Computed values

We ran HSE06+SOC on electron carriers in K₂BaMo₂O₈ (potassium barium molybdenum oxide) (space group R3̄m, no. 166) and found that its thermopower at 600 K for a doping level of 1e+18 cm⁻³ is -783 μV/K, its thermopower at 600 K for a doping level of 1e+19 cm⁻³ is -585 μV/K, its thermopower at 600 K for a doping level of 1e+20 cm⁻³ is -387 μV/K and its thermopower at 600 K for a doping level of 1e+21 cm⁻³ is -192 μV/K.

We ran r²SCAN on a substitutional Sc impurity at the Y site in YIrGa intermetallic (space group Pnma, no. 62) (substitution level 1/8) and found that its lattice parameter a is 6.784 Å, its lattice parameter b is 4.307 Å, its c lattice constant is 7.681 Å, its doped-site bond distance d_avg, averaged over the 16 nearest neighbours is 3.198 Å and its ΔV_atom/V_atom is -1.283 %.

We ran r²SCAN on La2Pt2In (space group P4/mbm) and found that its atomic volume is 25 A^3/atom.

When a (100) slab of BiCuPdS₃ (bismuth copper palladium sulfide) (space group P2₁2₁2₁, no. 19) (Bi termination above half a layer of S, Bi, Cu, 2 Pd, Cu and 6 S) is calculated with r²SCAN, the vertical relaxation of surface bismuth (negative towards the centre of the slab) is -0.23 Å.